Simulation summary

Task: estimate the PET-OMAD-S (machine-learned potential) result for Tl2SbBi in P-4m2, tetragonal.
Answer: volume of the conventional unit cell (4 atoms) 152.8 Å³

Task: estimate the r2SCAN meta-GGA result for LiLaS2 in Pna2_1, orthorhombic.
Answer: volume of the conventional unit cell (16 atoms) 391.5 Å³ and volume per atom 24.47 Å³

Q: What does r2SCAN meta-GGA give for ScPt2InAl in P4_2/mnm, tetragonal?
A: The volume of the conventional unit cell (20 atoms) is 354.6 Å³.

Task: estimate the DFT-LDA result for ZrPd2Ag in I4/mmm, tetragonal.
Answer: volume of the conventional unit cell 126.9 Å³ and number of formula units Z 2

Q: What does r2SCAN meta-GGA give for L-SbOF?
A: The volume of the conventional unit cell is 202.4 Å³ and the number of atoms in the cell is 12.

Task: estimate the mBEEF result for HfIr3 in Pm-3m.
Answer: volume of the conventional unit cell 58.78 Å³ and number of formula units Z 1

Q: What does GGA-PBE give for Bi2FeAlO6 in P4/mmm?
A: The volume of the conventional unit cell (Z = 1) is 111.4 Å³.

Q: What does r2SCAN+rVV10 give for TiSn3Ge8Te12 in Cm?
A: The volume of the conventional unit cell is 1367 Å³ and the number of formula units Z is 2.

Q: What does r2SCAN+rVV10 give for Pb2ZnCl6 in I4/mmm, tetragonal?
A: The volume of the conventional unit cell is 423.0 Å³ and the number of atoms in the cell is 18.

Task: estimate the EAM (force field) result for Ti3Mo3Al2 in R32, rhombohedral.
Answer: volume of the conventional unit cell (hexagonal axes, 24 atoms) 412.9 Å³

Q: What does MACE-MPA-0+D3(BJ) (machine-learned potential) give for Sr2HfSnO6 in P4/m, tetragonal?
A: The volume of the conventional unit cell is 135.6 Å³ and the number of atoms in the cell is 10.

Task: estimate the SevenNet-l3i5 (machine-learned potential) result for C54-TiSi2.
Answer: volume of the conventional unit cell 340.1 Å³, number of formula units Z 8 and volume per atom 14.17 Å³